Calculated properties

## GeSi9 (space group R3m, rhombohedral)
DFT-PBE results
volume of the unit cell (hexagonal axes): 621.6 Å³
number of formula units Z: 3
volume per atom: 20.72 Å³

## Zr3TiBi2Sb2 (space group P3m1, trigonal)
r²SCAN-L results
unit cell volume: 200.5 Å³
number of atoms in the cell: 8
volume per atom: 25.06 Å³